First-principles data

r²SCAN predicts that ZnAuHf₄N₂ in P6̄m2 has a volume of 15.7 Å3/atom.
r²SCAN gives Pb₄HgS₅ in R3̄m a volume of 25.4 Å3/atom.